Na3O(CN) (P4mm) was studied in HSE06+D3, where its ΔEf equals -0.77 eV atom⁻¹.
NaN3 (P6_3/mmc) was studied in rev-vdW-DF2, where its ΔEf equals 0.21 eV atom⁻¹. Experimentally, NaN3 (R-3m) has a formation enthalpy of 22 kJ/mol (298 K).
Within DFT-r2SCAN, Cs2ThO3 (P6_3/mcm) is found to have a ΔEf of -2.58 eV atom⁻¹.
KOH·2H2O (P4mm) was studied in r2SCAN+rVV10, where its ΔEf equals -1.26 eV atom⁻¹. When KOH(H2O)2 (phase not stated) is measured, the formation enthalpy is -251.2 kcal/mol (298.15 K).
Within DFT-PBEsol, reedmergnerite (NaSi3BO8) is found to have a ΔEf of -2.71 eV atom⁻¹.
KNbTe2 (P6_3/mmc) was studied in DFT-PBEsol, where its ΔEf equals -0.68 eV atom⁻¹.
Nb5Ir5Ga3As2 (I-4m2) was studied in DFT-r2SCAN, where its ΔEf equals -0.66 eV atom⁻¹.
Ag3Ni2F7 (Imm2) was studied in r2SCAN+U, where its ΔEf equals -1.68 eV atom⁻¹.
rhombohedral BaCeO3 (R-3c) was studied in DFT-r2SCAN, where its ΔEf equals -3.42 eV atom⁻¹. As measured, BaCeO3 (perovskite, Pnma) has a formation enthalpy of -1688.6 kJ/mol (powder, 298 K, solution calorimetry).
Within DFT-r2SCAN, NaLiBa2Sb2 (Pmn2_1) is found to have a ΔEf of -1.09 eV atom⁻¹.
InS (R-3m) was studied in DFT-r2SCAN, where its ΔEf equals -0.60 eV atom⁻¹. In experiments on InS (Pnnm), the formation enthalpy is -133.9 kJ/mol (298 K).
Ni4BiSb3 (Pmm2) was studied in DFT-r2SCAN, where its ΔEf equals -0.18 eV atom⁻¹.